Computed values

- tetragonal Al<sub>2</sub>SbP [P-4m2, #115]: HSE06 hybrid DFT (remark: doubtful: it includes the strain energy of another functional's geometry) E<sub>mix</sub> (ref. AlP and AlSb, both F-43m) 83.90 meV per atom